Simulation summary

According to HSE, a Se vacancy defect (VSe) in La2Ag2O2TeSe in P4mm, No. 99 has a (+2/+1) charge transition level above the VBM of 0.33 eV, a (+2/+1) charge transition level below the CBM of 1.71 eV, a (+1/0) charge transition level above the VBM of 0.43 eV and a (+1/0) charge transition level below the CBM of 1.62 eV.
According to r²SCAN with HSE06 band edges, an Al-on-Zr substitution (AlZr) in Mg4ZrN4 in P-1, No. 2 has a (0/-1) charge transition level above the VBM of 0.80 eV and a (0/-1) charge transition level below the CBM of 1.61 eV.
At the r²SCAN with HSE06 band edges level, a Nb-on-Hf substitution (NbHf) in monoclinic hafnia shows a (0/-1) charge transition level above the VBM of 4.25 eV and a (-1/-2) charge transition level above the VBM of 5.59 eV.
According to DD-RSH-CAM, Ni on Cu's site in stannite Cu2CdSiTe4 in I-42m has a (+1/0) charge transition level above the VBM of 0.95 eV and a (+1/0) charge transition level below the CBM of 0.55 eV.
According to r²SCAN with HSE06 band edges, the Al self-interstitial (Al(i)) in GaAl3P4 in P-43m, No. 215 (remark: further charges may be stable) has a (+1/0) charge transition level above the VBM of 2.15 eV and a (+1/0) charge transition level below the CBM of 0.16 eV.
At the r²SCAN+rVV10 with HSE06 band edges level, a Tb-on-Mg substitution (TbMg) in MgGa2SnAs4 in I-42m, No. 121 (remark: 4f levels left out) shows a (+1/0) charge transition level above the VBM of 1.16 eV and a (+1/0) charge transition level below the CBM of 0.01 eV.
At the HSE level, F on O's site next to N on O's site in α-Al2O3 in R-3c (remark: F_O–N_O(+4) may not be converged; the host may rearrange around F_O–N_O(+4)) shows a (+4/+3) charge transition level above the VBM of 0.59 eV and a (+4/+3) charge transition level below the CBM of 7.52 eV.
According to HSE, a Mg-on-In substitution (MgIn) in glassy InO (atomic ratio In:O = 40:60) (mean of the individual site values) (remark: this method failed its lab check; a learned potential made the glass) has a (0/-1) charge transition level above the VBM of 0.95 eV and a (0/-1) charge transition level below the CBM of 1.17 eV.
According to HSE, Ta on In's site in InTa(PO4)2(SO4) in Cc (remark: further charges may be stable) has a (+2/+1) charge transition level above the VBM of 3.72 eV and a (+2/+1) charge transition level below the CBM of 1.32 eV.